Computed values

Task: estimate the r²SCAN result for orthorhombic BaSi2B2O8 [Pnma, no. 62].
Answer: net spin moment 0.00 Bohr magnetons per atom

Task: estimate the r2SCAN+U+rVV10 result for cubic Rb2MnSnBr6 [Fm-3m, no. 225].
Answer: Sn 5p electron count per atom (filled states) 1.5, Br 4p electron count per atom (filled states) 5.6 and DOS-weighted average of E − E_VBM over occupied Br 4p states -2.61 eV

Q: What does r²SCAN give for Bi7Cu4S12 [C2/m]?
A: The g(EF) is 0.13 per eV per atom.

Task: estimate the r2SCAN+rVV10 result for WN(10-10) covered by LaYO3(100) (remark: this method missed its lab check).
Answer: electronic contribution to the film's out-of-plane dielectric constant 4.32

Q: What does GGA-PBEsol give for Ba3Be3AsP2H3 [R3]?
A: The low-frequency dielectric constant is 14.7.

Q: What does r²SCAN give for a (110)-oriented cubic Zr3Au2Al surface [Fd-3m, no. 227] (Zr2Au2Al-terminated, with Au beneath)?
A: The WF is 3.90 eV.

Q: What does rev-vdW-DF2 give for rhombohedral LiPd2 [R-3m, no. 166]?
A: The density ρ is 8.57 g/cm³, the energy relative to the most stable decomposition products is 85 meV atom⁻¹ and the N(EF) is 0.60 per eV per atom.

Task: estimate the HSE06, with r2SCAN's spin-orbit correction result for rhombohedral SnGe2N4 [R-3m, no. 166] (wavelength: 355, thickness: 2000, diameter: 50, bias: 3, gap: HSE06, bands: semilocal).
Answer: calculated photodiode band gap 3.06 eV

Task: estimate the r²SCAN result for orthorhombic Rh5Sn2Ge [Pbam, no. 55].
Answer: average Rh Bader charge -0.44 e, average Sn Bader charge 0.86 e and average Ge Bader charge 0.48 e

Task: estimate the r²SCAN result for orthorhombic Pd4PtAg [Fddd, no. 70].
Answer: shear modulus G 58.0 GPa, Young's modulus 157 GPa, Poisson's ratio ν 0.35, density ρ 13.2 g/cm³, inverse volume compressibility 181 GPa and AU 1.2

Task: estimate the HSE result for monoclinic Sr2PtAmO6 [P21/c, no. 14].
Answer: calculated minimum direct band gap 2.04 eV

Task: estimate the r2SCAN+rVV10 result for the interface between Pd(111) and ZnAl2O4(001) (spinel structure) (remark: this method failed a lab check: a work of adhesion's change between two substrates).
Answer: work of interfacial separation per unit area 1.06 J m⁻², work of adhesion (capped at twice the metal surface energy) 1.06 J m⁻² and equilibrium contact angle 116 degrees

Task: estimate the r2SCAN+rVV10 shifted to the HSE06 gap result for Na2TlScBr6 [R3].
Answer: refractive index perpendicular to the c axis at 589 nm 1.95 and refractive index n in the crystallographic c direction at λ = 589 nm 1.94

Task: estimate the HSE result for a (103)-oriented tetragonal BaMn2P2 surface [I4/mmm, no. 139] (Mn-terminated, with P beneath, from the bulk band edges).
Answer: conduction band minimum below the vacuum level 2.85 eV

Task: estimate the r²SCAN result for Ti6Nb2V [C2/m].
Answer: mean atomic volume 17.3 Å3/atom

Q: What does r2SCAN+rVV10 with HSE06 band edges give for the InSe(0001) (P63/mmc)/KAgO(110) interface?
A: The barrier height for holes going from InSe to KAgO is -0.74 eV and the barrier height for electrons going from KAgO to InSe is -2.58 eV.